Computed values

Task: estimate the rev-vdW-DF2 result for PtScTe4 (space group P-3m1).
Answer: atomic volume 27.2 Å3/atom

Task: estimate the hybrid DFT (HSE06) result for RbVMoO6 (space group P1).
Answer: atomic volume 15.2 Å3/atom

Q: What does DFT (r2SCAN) give for LaAgCd (space group P-62m)?
A: The atomic volume is 25.7 Å3/atom.

Task: estimate the r2SCAN+rVV10 result for LaSeCl (space group Pnma).
Answer: atomic volume 27.2 Å3/atom